Computed values

Compound	Space group	Theory	Result
AgMnTe2	P2_1/m, monoclinic	r²SCAN+rVV10	shortest Ag–Te bond length 2.76 Å; shortest Mn–Te bond length 2.78 Å
Ca2MgPd3Si4	P-4m2, tetragonal	DFT (r2SCAN)	shortest Pd–Si bond length 2.42 Å; shortest Mg–Si bond length 2.59 Å; shortest Ca–Si bond length 3.15 Å
C12H8ClNO5S	P-1, triclinic	r²SCAN+rVV10	shortest C–H bond length 1.08 Å; shortest O–N bond length 1.22 Å; shortest C–C distance 1.38 Å; shortest C–O bond length 1.39 Å; shortest O–S bond length 1.43 Å; shortest C–Cl bond length 1.73 Å
Ag5GaTe6	C2/m, monoclinic	r²SCAN+rVV10	shortest Ag–Te bond length 2.77 Å; shortest Ga–Te bond length 2.81 Å
Sc5Fe2In4	Pbam, orthorhombic	DFT (r2SCAN)	shortest Sc–Fe bond length 2.64 Å; shortest Fe–In bond length 2.77 Å; shortest Sc–In bond length 2.99 Å
YbS2	P-1	DFT (r2SCAN)	shortest S–S distance 2.22 Å; shortest Yb–S bond length 2.75 Å
K2CuCl2F2	Cmce, orthorhombic	r²SCAN+U	shortest Cu–F bond length 1.90 Å; shortest Cu–Cl bond length 2.33 Å; shortest K–F bond length 2.84 Å
CeAgP4O12	P2_1/c, monoclinic	r²SCAN+U	shortest P–O bond length 1.48 Å; shortest Ce–O bond length 2.44 Å; shortest Ag–O bond length 2.47 Å
zinc-blende GaP	F-43m	DFT (r2SCAN)	shortest Ga–P bond length 2.36 Å
Rb3Ce2HgS6	C2/m, monoclinic	r²SCAN+rVV10	shortest Hg–S bond length 2.49 Å; shortest Ce–S bond length 2.73 Å; shortest Rb–S bond length 3.24 Å
AuZnSn2	R3m, rhombohedral	DFT (r2SCAN)	shortest Au–Zn bond length 2.59 Å; shortest Zn–Sn bond length 2.80 Å; shortest Au–Sn bond length 2.83 Å
ScRu2Bi	Fm-3m, cubic	DFT (r2SCAN)	shortest Ru–Bi bond length 2.80 Å; shortest Sc–Ru bond length 2.80 Å
Remeika phase Ce3Ru4Sn13	-	DFT (r2SCAN)	shortest Ru–Sn bond length 2.66 Å; shortest Sn–Sn distance 3.02 Å; shortest Ce–Sn bond length 3.41 Å
YMg14Ga	Amm2, orthorhombic	DFT (r2SCAN)	shortest Mg–Ga bond length 3.00 Å; shortest Mg–Mg distance 3.04 Å; shortest Y–Ga bond length 3.13 Å
KYCu2O4	P4/mmm, tetragonal	DFT (r2SCAN)	shortest Cu–O bond length 1.93 Å; shortest Y–O bond length 2.39 Å; shortest K–O bond length 2.84 Å
Fe3Co2Ir4	C2/m, monoclinic	DFT (r2SCAN)	shortest Fe–Ir bond length 2.52 Å; shortest Fe–Co bond length 2.58 Å